[HSE06 with spin–orbit coupling] Pt1 Se4 [P21/c], negative charge carriers (e⁻): Seebeck coefficient at 300 K (doping 1e+18 per cm³) = -7 μV/K, Seebeck coefficient at 300 K (doping 1e+19 per cm³) = -10 μV/K, Seebeck coefficient at 300 K (doping 1e+20 per cm³) = -38 μV/K, Seebeck coefficient at 300 K (doping 1e+21 per cm³) = -38 μV/K
[r²SCAN with spin–orbit coupling] O3 Sn2 [C2/m], hole carriers: Seebeck coefficient at 300 K (doping 1e+18 per cm³) = 639 μV/K, Seebeck coefficient at 300 K (doping 1e+19 per cm³) = 441 μV/K, Seebeck coefficient at 300 K (doping 1e+20 per cm³) = 246 μV/K, Seebeck coefficient at 300 K (doping 1e+21 per cm³) = 73 μV/K
[r²SCAN with spin–orbit coupling] Ca1 Mg2 N2 [P-3m1], negative charge carriers (e⁻): Seebeck coefficient at 300 K (doping 1e+18 per cm³) = -325 μV/K, Seebeck coefficient at 300 K (doping 1e+19 per cm³) = -154 μV/K, Seebeck coefficient at 300 K (doping 1e+20 per cm³) = -114 μV/K, Seebeck coefficient at 300 K (doping 1e+21 per cm³) = -47 μV/K
[r²SCAN with spin–orbit coupling] Bi12 O20 Sn1 [I23], hole carriers: Seebeck coefficient at 300 K (doping 1e+18 per cm³) = 612 μV/K, Seebeck coefficient at 300 K (doping 1e+19 per cm³) = 415 μV/K, Seebeck coefficient at 300 K (doping 1e+20 per cm³) = 224 μV/K, Seebeck coefficient at 300 K (doping 1e+21 per cm³) = 78 μV/K
[r²SCAN with spin–orbit coupling] Ba2LuBiO6 [R-3], holes: Seebeck coefficient at 300 K (doping 1e+18 per cm³) = 737 μV/K, Seebeck coefficient at 300 K (doping 1e+19 per cm³) = 539 μV/K, Seebeck coefficient at 300 K (doping 1e+20 per cm³) = 344 μV/K, Seebeck coefficient at 300 K (doping 1e+21 per cm³) = 162 μV/K
[r²SCAN with spin–orbit coupling] K2AgAs [Cmcm], holes: Seebeck coefficient at 300 K (doping 1e+18 per cm³) = 665 μV/K, Seebeck coefficient at 300 K (doping 1e+19 per cm³) = 468 μV/K, Seebeck coefficient at 300 K (doping 1e+20 per cm³) = 282 μV/K, Seebeck coefficient at 300 K (doping 1e+21 per cm³) = 130 μV/K
[r²SCAN with spin–orbit coupling] Ge2 O6 Ti1 [C2/c], negative charge carriers (e⁻): Seebeck coefficient at 300 K (doping 1e+18 per cm³) = -658 μV/K, Seebeck coefficient at 300 K (doping 1e+19 per cm³) = -461 μV/K, Seebeck coefficient at 300 K (doping 1e+20 per cm³) = -268 μV/K, Seebeck coefficient at 300 K (doping 1e+21 per cm³) = -114 μV/K
[HSE06 with spin–orbit coupling] Cu2CdGeTe2Se2 [C2], holes: Seebeck coefficient at 300 K (doping 1e+18 per cm³) = 411 μV/K, Seebeck coefficient at 300 K (doping 1e+19 per cm³) = 226 μV/K, Seebeck coefficient at 300 K (doping 1e+20 per cm³) = 95 μV/K, Seebeck coefficient at 300 K (doping 1e+21 per cm³) = 38 μV/K
[HSE06 with spin–orbit coupling] Ir1 O6 Sc1 Sr3 [R-3c], hole carriers (remark: The holes are so heavy that they may hop rather than move in bands, which the calculation assumes): Seebeck coefficient at 300 K (doping 1e+18 per cm³) = 784 μV/K, Seebeck coefficient at 300 K (doping 1e+19 per cm³) = 586 μV/K, Seebeck coefficient at 300 K (doping 1e+20 per cm³) = 387 μV/K, Seebeck coefficient at 300 K (doping 1e+21 per cm³) = 182 μV/K
[r²SCAN with spin–orbit coupling] Ca1 F5 Rh1 [C2/c], negative charge carriers (e⁻) (remark: The undoped crystal's own electrons and holes change the coefficient by 10 μV/K or more up to 10¹⁸ per cm³ at 900 K, and the second set's often at heavier doping and lower temperature too. Those values hang on the gap, and on giving electrons and holes the same relaxation time. r2SCAN usually makes a gap too narrow. HSE06 gives these bands a gap of 3.11 eV): Seebeck coefficient at 300 K (doping 1e+18 per cm³) = -718 μV/K, Seebeck coefficient at 300 K (doping 1e+19 per cm³) = -520 μV/K, Seebeck coefficient at 300 K (doping 1e+20 per cm³) = -323 μV/K, Seebeck coefficient at 300 K (doping 1e+21 per cm³) = -131 μV/K
[r²SCAN with spin–orbit coupling] CaSnN2 [R-3m], holes: Seebeck coefficient at 300 K (doping 1e+18 per cm³) = 680 μV/K, Seebeck coefficient at 300 K (doping 1e+19 per cm³) = 483 μV/K, Seebeck coefficient at 300 K (doping 1e+20 per cm³) = 292 μV/K, Seebeck coefficient at 300 K (doping 1e+21 per cm³) = 128 μV/K
[HSE06 with spin–orbit coupling] F1 K3 O4 Se1 [I4/mcm], negative charge carriers (e⁻): Seebeck coefficient at 300 K (doping 1e+18 per cm³) = -425 μV/K, Seebeck coefficient at 300 K (doping 1e+19 per cm³) = -233 μV/K, Seebeck coefficient at 300 K (doping 1e+20 per cm³) = -81 μV/K
[HSE06 with spin–orbit coupling] O4 Sc1 Ta1 [Pnc2], negative charge carriers (e⁻): Seebeck coefficient at 300 K (doping 1e+18 per cm³) = -568 μV/K, Seebeck coefficient at 300 K (doping 1e+19 per cm³) = -371 μV/K, Seebeck coefficient at 300 K (doping 1e+20 per cm³) = -185 μV/K, Seebeck coefficient at 300 K (doping 1e+21 per cm³) = -73 μV/K
[HSE06 with spin–orbit coupling] AgH3C5O3S [P-1], negative charge carriers (e⁻) (remark: The electrons are so heavy that they may hop rather than move in bands, which the calculation assumes): Seebeck coefficient at 300 K (doping 1e+18 per cm³) = -683 μV/K, Seebeck coefficient at 300 K (doping 1e+19 per cm³) = -484 μV/K, Seebeck coefficient at 300 K (doping 1e+20 per cm³) = -287 μV/K, Seebeck coefficient at 300 K (doping 1e+21 per cm³) = -93 μV/K
[r²SCAN with spin–orbit coupling] SrRh2(P2O7)2 [P-1], electrons: Seebeck coefficient at 300 K (doping 1e+18 per cm³) = -623 μV/K, Seebeck coefficient at 300 K (doping 1e+19 per cm³) = -426 μV/K, Seebeck coefficient at 300 K (doping 1e+20 per cm³) = -240 μV/K, Seebeck coefficient at 300 K (doping 1e+21 per cm³) = -99 μV/K
[HSE06 with spin–orbit coupling] Ca1 In2 O4 [Cmcm], hole carriers: Seebeck coefficient at 300 K (doping 1e+18 per cm³) = 652 μV/K, Seebeck coefficient at 300 K (doping 1e+19 per cm³) = 456 μV/K, Seebeck coefficient at 300 K (doping 1e+20 per cm³) = 275 μV/K, Seebeck coefficient at 300 K (doping 1e+21 per cm³) = 137 μV/K
[r²SCAN with spin–orbit coupling] Al1 S1 Si1 [R-3m], hole carriers (remark: The undoped crystal's own electrons and holes change the coefficient by 10 μV/K or more up to 10¹⁸ per cm³ at 900 K, and the second set's often at heavier doping and lower temperature too. Those values hang on the gap, and on giving electrons and holes the same relaxation time. r2SCAN usually makes a gap too narrow. HSE06 gives these bands a gap of 1.47 eV): Seebeck coefficient at 300 K (doping 1e+18 per cm³) = 514 μV/K, Seebeck coefficient at 300 K (doping 1e+19 per cm³) = 319 μV/K, Seebeck coefficient at 300 K (doping 1e+20 per cm³) = 134 μV/K, Seebeck coefficient at 300 K (doping 1e+21 per cm³) = 13 μV/K
[r²SCAN with spin–orbit coupling] F1 N1 Si2 Sr6 [Fm-3m], negative charge carriers (e⁻) (remark: The undoped crystal's own electrons and holes change the coefficient by 10 μV/K or more up to 10¹⁹ per cm³ at 600 K and up to 10¹⁹ at 900 K, and the second set's often at heavier doping and lower temperature too. Those values, of which some even have their sign reversed, hang on the gap, and on giving electrons and holes the same relaxation time. r2SCAN usually makes a gap too narrow. HSE06 gives these bands a gap of 0.38 eV): Seebeck coefficient at 300 K (doping 1e+18 per cm³) = -301 μV/K, Seebeck coefficient at 300 K (doping 1e+19 per cm³) = -141 μV/K, Seebeck coefficient at 300 K (doping 1e+20 per cm³) = -52 μV/K
[r²SCAN with spin–orbit coupling] Bi2 O12 S3 [R-3], negative charge carriers (e⁻): Seebeck coefficient at 300 K (doping 1e+18 per cm³) = -657 μV/K, Seebeck coefficient at 300 K (doping 1e+19 per cm³) = -458 μV/K, Seebeck coefficient at 300 K (doping 1e+20 per cm³) = -261 μV/K, Seebeck coefficient at 300 K (doping 1e+21 per cm³) = -63 μV/K
[r²SCAN with spin–orbit coupling] Sb1 Sc1 Se3 [R3m], negative charge carriers (e⁻) (remark: The undoped crystal's own electrons and holes change the coefficient by 10 μV/K or more up to 10¹⁸ per cm³ at 900 K, and the second set's often at heavier doping and lower temperature too. Those values hang on the gap, and on giving electrons and holes the same relaxation time. r2SCAN usually makes a gap too narrow. HSE06 gives these bands a gap of 0.98 eV): Seebeck coefficient at 300 K (doping 1e+18 per cm³) = -444 μV/K, Seebeck coefficient at 300 K (doping 1e+19 per cm³) = -249 μV/K, Seebeck coefficient at 300 K (doping 1e+20 per cm³) = -97 μV/K, Seebeck coefficient at 300 K (doping 1e+21 per cm³) = -61 μV/K
[HSE06] MgAgAs-type HoAuSn, negative charge carriers (e⁻): Seebeck coefficient at 300 K (doping 1e+18 per cm³) = -302 μV/K, Seebeck coefficient at 300 K (doping 1e+19 per cm³) = -315 μV/K, Seebeck coefficient at 300 K (doping 1e+20 per cm³) = -135 μV/K, Seebeck coefficient at 300 K (doping 1e+21 per cm³) = -30 μV/K
[r²SCAN with spin–orbit coupling] zircon-type ZrSiO4, negative charge carriers (e⁻): Seebeck coefficient at 300 K (doping 1e+18 per cm³) = -783 μV/K, Seebeck coefficient at 300 K (doping 1e+19 per cm³) = -584 μV/K, Seebeck coefficient at 300 K (doping 1e+20 per cm³) = -386 μV/K, Seebeck coefficient at 300 K (doping 1e+21 per cm³) = -191 μV/K
[r²SCAN with spin–orbit coupling] TlMo3Te3 [P63/m], holes (remark: The undoped crystal's own electrons and holes change the coefficient by 10 μV/K or more up to 10²⁰ per cm³ at 300 K, up to 10²⁰ at 600 K and up to 10²⁰ at 900 K, and the second set's often at heavier doping and lower temperature too. Those values, of which some even have their sign reversed, hang on the overlap, and on giving electrons and holes the same relaxation time. r2SCAN can close a real gap. HSE06 gives these bands no gap): Seebeck coefficient at 300 K (doping 1e+18 per cm³) = 27 μV/K, Seebeck coefficient at 300 K (doping 1e+19 per cm³) = 27 μV/K, Seebeck coefficient at 300 K (doping 1e+20 per cm³) = 6 μV/K, Seebeck coefficient at 300 K (doping 1e+21 per cm³) = -16 μV/K
[r²SCAN with spin–orbit coupling] I4 Rb2 Zn1 [P21/m], negative charge carriers (e⁻): Seebeck coefficient at 300 K (doping 1e+18 per cm³) = -413 μV/K, Seebeck coefficient at 300 K (doping 1e+19 per cm³) = -227 μV/K, Seebeck coefficient at 300 K (doping 1e+20 per cm³) = -106 μV/K, Seebeck coefficient at 300 K (doping 1e+21 per cm³) = -16 μV/K
[HSE06 with spin–orbit coupling] In1 Mo3 Se3 [P63/m], hole carriers: Seebeck coefficient at 300 K (doping 1e+18 per cm³) = 9 μV/K, Seebeck coefficient at 300 K (doping 1e+19 per cm³) = 13 μV/K, Seebeck coefficient at 300 K (doping 1e+20 per cm³) = 17 μV/K
[r²SCAN with spin–orbit coupling] Cu3 Se1 Ta1 Te3 [R3m], hole carriers (remark: The undoped crystal's own electrons and holes change the coefficient by 10 μV/K or more up to 10¹⁸ per cm³ at 900 K, and the second set's often at heavier doping and lower temperature too. Those values hang on the gap, and on giving electrons and holes the same relaxation time. r2SCAN usually makes a gap too narrow. HSE06 gives these bands a gap of 1.60 eV): Seebeck coefficient at 300 K (doping 1e+18 per cm³) = 387 μV/K, Seebeck coefficient at 300 K (doping 1e+19 per cm³) = 198 μV/K, Seebeck coefficient at 300 K (doping 1e+20 per cm³) = 72 μV/K, Seebeck coefficient at 300 K (doping 1e+21 per cm³) = 51 μV/K
[HSE06 with spin–orbit coupling] Mg2 S3 Zn1 [Cc], hole carriers: Seebeck coefficient at 300 K (doping 1e+18 per cm³) = 639 μV/K, Seebeck coefficient at 300 K (doping 1e+19 per cm³) = 441 μV/K, Seebeck coefficient at 300 K (doping 1e+20 per cm³) = 254 μV/K, Seebeck coefficient at 300 K (doping 1e+21 per cm³) = 104 μV/K
[HSE06 with spin–orbit coupling] O2 Rb2 [Immm], hole carriers: Seebeck coefficient at 300 K (doping 1e+18 per cm³) = 622 μV/K, Seebeck coefficient at 300 K (doping 1e+19 per cm³) = 424 μV/K, Seebeck coefficient at 300 K (doping 1e+20 per cm³) = 232 μV/K, Seebeck coefficient at 300 K (doping 1e+21 per cm³) = 82 μV/K
[r²SCAN with spin–orbit coupling] Ca5Te4Se [Immm], electrons: Seebeck coefficient at 300 K (doping 1e+18 per cm³) = -489 μV/K, Seebeck coefficient at 300 K (doping 1e+19 per cm³) = -293 μV/K, Seebeck coefficient at 300 K (doping 1e+20 per cm³) = -117 μV/K, Seebeck coefficient at 300 K (doping 1e+21 per cm³) = -32 μV/K
[HSE06 with spin–orbit coupling] Ge3 Mg2 O8 [C2/m], negative charge carriers (e⁻): Seebeck coefficient at 300 K (doping 1e+18 per cm³) = -358 μV/K, Seebeck coefficient at 300 K (doping 1e+19 per cm³) = -172 μV/K, Seebeck coefficient at 300 K (doping 1e+20 per cm³) = -49 μV/K
[r²SCAN with spin–orbit coupling] Sn1 Ti2 [P63/mmc], negative charge carriers (e⁻) (remark: The undoped crystal's own electrons and holes change the coefficient by 10 μV/K or more up to 10²¹ per cm³ at 300 K, up to 10²¹ at 600 K and up to 10²¹ at 900 K, and the second set's often at heavier doping and lower temperature too. Those values, of which some even have their sign reversed, hang on the overlap, and on giving electrons and holes the same relaxation time. HSE06 gives these bands no gap): Seebeck coefficient at 300 K (doping 1e+18 per cm³) = 16 μV/K, Seebeck coefficient at 300 K (doping 1e+19 per cm³) = 15 μV/K, Seebeck coefficient at 300 K (doping 1e+20 per cm³) = 2 μV/K, Seebeck coefficient at 300 K (doping 1e+21 per cm³) = -55 μV/K
[r²SCAN with spin–orbit coupling] Ga2 Se1 Te2 [Cc], hole carriers: Seebeck coefficient at 300 K (doping 1e+18 per cm³) = 414 μV/K, Seebeck coefficient at 300 K (doping 1e+19 per cm³) = 230 μV/K, Seebeck coefficient at 300 K (doping 1e+20 per cm³) = 104 μV/K, Seebeck coefficient at 300 K (doping 1e+21 per cm³) = 39 μV/K